First-principles data

Calculations on monoclinic V₂ScAgTe₄ (P2/m, #10) with r2SCAN yield a unit cell volume of 198.3 Å³, a number of formula units Z of 1 and a volume per atom of 24.79 Å³. Calculations on trigonal Ni₁₂Zr₂Si₇ (P-3, #147) with PET-OMAD-S (machine-learned potential) yield a unit cell volume of 254.6 Å³ and a number of atoms in the cell of 21. With PET-OMat-S (machine-learned potential), we obtain for hexagonal AlInSc (P-6m2, #187) a unit cell volume (Z = 1) of 62.09 Å³. Calculations on Zr2NiAu3 (P4mm) with PBEsol yield a unit cell volume of 103.4 Å³ and a number of atoms in the cell of 6.